{"compound": "AuCdAlTe3", "space_group": "Cm", "method": "GAM", "cell volume (12 atoms) [Å³]": 416.4}
{"compound": "Hf2AgNi3Al2", "space_group": "P-4m2", "method": "PBEsol", "cell volume (Z = 1) [Å³]": 116.7}